Calculated properties

Within r²SCAN, Pa3Co3Sb4 in I-43d is found to have a conventional cell volume (40 atoms) of 809.2 Å³ and a volume per atom of 20.23 Å³.
Ta3SnGe5 in C2 was studied in r²SCAN, where its unit cell volume equals 302.8 Å³ and its number of formula units Z equals 2.